Calculated properties

PBE+D3(BJ) gives trigonal Bi₈Se₃S in P3m1 a unit cell volume (12 atoms) of 356.8 Å³. PET-OMat-S (machine-learned potential) gives NaBS2 in R3m a unit cell volume (hexagonal axes) of 216.6 Å³ and a number of formula units Z of 3. r²SCAN+rVV10 gives cubic SnCa₆O₈ in Fm3̄m a unit cell volume (60 atoms) of 853.8 Å³. PBE gives orthorhombic In₂Ga₂Sr in Imm2 a unit cell volume (10 atoms) of 261.4 Å³. MEAM (force field) predicts that triclinic Al₁₂NiCo in P1̄ has a unit cell volume of 214.5 Å³ and a number of atoms in the cell of 14. MACE-MPA-0 (machine-learned potential) gives tetragonal Au₃MnTi₄ in P4/mmm a unit cell volume (8 atoms) of 129.6 Å³. r²SCAN+rVV10 predicts that LaTiSbS6 in P21/m has a unit cell volume (Z = 2) of 430.6 Å³. r²SCAN+rVV10 gives orthorhombic Cd₂OSe in Pnma a unit cell volume (Z = 4) of 318.0 Å³. PET-MAD-S 1.6+D3(BJ) (machine-learned potential) predicts that monoclinic ZrAg₂Cs₂Se₄ in C2 has a unit cell volume (Z = 4) of 1120 Å³ and a volume per atom of 31.11 Å³. r2SCAN predicts that trigonal PbZnMgAs₂ in P3m1 has a unit cell volume (5 atoms) of 116.3 Å³ and a volume per atom of 23.26 Å³. optB88-vdW predicts that rhombohedral Sb2Te3 in R-3m has a unit cell volume (hexagonal axes, Z = 3) of 510.5 Å³ and a volume per atom of 34.03 Å³. LDA gives cadmoselite (CdSe) a unit cell volume (4 atoms) of 108.0 Å³. PET-OMat-S (machine-learned potential) predicts that MnFe4 in I4/mmm has a unit cell volume (10 atoms) of 112.5 Å³. HSE06 predicts that orthorhombic Mn₂C in Pnnm (remark: doubtful) has a unit cell volume of 66.43 Å³ and a number of formula units Z of 2. rVV10 predicts that orthorhombic SnGeS₂ in Pmn2₁ has a unit cell volume of 192.5 Å³ and a number of atoms in the cell of 8. HSEsol predicts that trigonal Pd₂ZrP₂ in P3̄m1 has a unit cell volume of 79.88 Å³ and a number of atoms in the cell of 5. LDA gives monoclinic PtSn₂NbTe₈ in P2/m (remark: doubtful: it relaxed to a cell whose proportions differ from the given one's by over 8%) a unit cell volume of 336.0 Å³ and a number of formula units Z of 1. r2SCAN predicts that orthorhombic RhTiZr in Amm2 has a unit cell volume of 422.2 Å³ and a number of atoms in the cell of 24. r2SCAN predicts that CsBiIn2O6 in P63/m has a unit cell volume of 401.6 Å³ and a number of atoms in the cell of 20. PBE predicts that L12 FePt₃ (remark: not the ground state) has a unit cell volume (4 atoms) of 59.84 Å³. r²SCAN+U+rVV10 predicts that triclinic Fe₂RaI₈ in P1̄ has a unit cell volume (11 atoms) of 489.8 Å³. r²SCAN+rVV10 predicts that tetragonal TaInCa₂O₆ in P4/mmm has a unit cell volume (Z = 1) of 132.2 Å³. PBEsol gives Ni3CuIn2 in P3m1 a unit cell volume (Z = 1) of 85.98 Å³. r²SCANh predicts that CdTe has a unit cell volume of 281.8 Å³ and a number of formula units Z of 4.